Simulation summary

formula; functional; logarithmic average phonon frequency ω_log in r2SCAN [meV]; r2SCAN London penetration depth λL in the clean limit [nm]; r2SCAN superconducting coherence length in the clean limit [nm]; superconducting gap variation over the Fermi surface (r2SCAN) [%]; twice the first moment of the Eliashberg function α²F(ω) in r2SCAN [meV²]
rock-salt hafnium nitride; DFT (r2SCAN); 22.3; 30; 57; 51; 1196